DFT results

With r2SCAN+rVV10 with HSE06 band edges, we obtain for a hydrogen interstitial in ordered Mg0.5Cd0.5Te in Pmn2_1 (under the most favorable growth conditions for the defect) a formation energy (charge +1, Fermi level at VBM) of 0.90 eV and a formation energy (charge -1, Fermi level at VBM) of 3.23 eV.

With r2SCAN+rVV10 with HSE06 band edges, we obtain for selenium at a substitutional site in fibrous red phosphorus (2i site at (0.29, 0.37, 0.33), under the growth conditions most favorable for the defect) a formation energy (charge +1, Fermi level at VBM) of -0.24 eV, a formation energy (charge 0, Fermi level at VBM) of 0.81 eV and a formation energy (charge -1, Fermi level at VBM) of 2.63 eV.

With r2SCAN+rVV10 with HSE06 band edges, we obtain for barium incorporated on the cesium sublattice in CsPrS2 in R-3m (under the most favorable growth conditions for the defect) (remark: further charges may be stable) a formation energy (charge +1, Fermi level at VBM) of -2.05 eV and a formation energy (charge 0, Fermi level at VBM) of 0.91 eV.

Calculations on palladium on the germanium site in PdGeS3 in C2/m (under the most favorable growth conditions for the defect) with r2SCAN+rVV10 with HSE06 band edges yield a formation energy (charge +2, Fermi level at VBM) of 1.87 eV, a formation energy (charge +1, Fermi level at VBM) of 1.84 eV, a formation energy (charge 0, Fermi level at VBM) of 2.29 eV, a formation energy (charge -1, Fermi level at VBM) of 3.42 eV, a formation energy (charge -2, Fermi level at VBM) of 5.36 eV and a formation energy (charge -3, Fermi level at VBM) of 8.31 eV.

With r2SCAN with HSE06 band edges, we obtain for an oxygen vacancy in Ba2WO3F4 in Cc (Wyckoff 4a (0.06, 0.41, 0.18), at the chemical potential limit that most favors the defect) (remark: further charges may be stable) a formation energy (charge +2, Fermi level at VBM) of -6.00 eV, a formation energy (charge +1, Fermi level at VBM) of -2.34 eV and a formation energy (charge 0, Fermi level at VBM) of 2.39 eV.

With r2SCAN with HSE06 band edges, we obtain for Si vacancy in SrSiO3 in Pm-3m (in the growth that favours it most) a formation energy (charge +3, Fermi level at VBM) of 3.93 eV, a formation energy (charge 0, Fermi level at VBM) of 5.19 eV and a formation energy (charge -3, Fermi level at VBM) of 8.54 eV.

Calculations on Al on Mg's site in CuMgVO4 in Cmcm (in the growth that favours it most) with r2SCAN with HSE06 band edges (remark: further charges may be stable) yield a formation energy (charge +1, Fermi level at VBM) of -0.30 eV and a formation energy (charge 0, Fermi level at VBM) of 1.64 eV.

With r2SCAN with HSE06 band edges, we obtain for nitrogen incorporated on the oxygen sublattice in Pb2(BO3)Br in P321 (under the most favorable growth conditions for the defect) a formation energy (charge +1, Fermi level at VBM) of 2.32 eV, a formation energy (charge 0, Fermi level at VBM) of 2.80 eV and a formation energy (charge -1, Fermi level at VBM) of 4.35 eV.

With r2SCAN with HSE06 band edges, we obtain for interstitial Al in GaAl3N4 in Cm (in the growth that favours it most) (remark: further charges may be stable) a formation energy (charge +3, Fermi level at VBM) of -0.23 eV, a formation energy (charge +2, Fermi level at VBM) of 3.32 eV and a formation energy (charge -2, Fermi level at VBM) of 20.97 eV.

Calculations on O on F's site in alpha-YSF in P4/nmm (in the growth that favours it most) with r2SCAN with HSE06 band edges yield a formation energy (charge 0, Fermi level at VBM) of 1.09 eV and a formation energy (charge -1, Fermi level at VBM) of 1.47 eV.

With r2SCAN with HSE06 band edges, we obtain for interstitial nitrogen in spinel tin nitride in Fd-3m (at the chemical potentials of the host's decomposition phases) (remark: further charges may be stable) a formation energy (charge +1, Fermi level at VBM) of 2.24 eV.

With r2SCAN+rVV10 with HSE06 band edges, we obtain for S vacancy in BiPS4 in Ibca (site 16f at 0.1 0.11 0.5, in the growth that favours it most) (remark: further charges may be stable) a formation energy (charge +2, Fermi level at VBM) of -1.57 eV, a formation energy (charge +1, Fermi level at VBM) of -0.13 eV and a formation energy (charge 0, Fermi level at VBM) of 0.92 eV.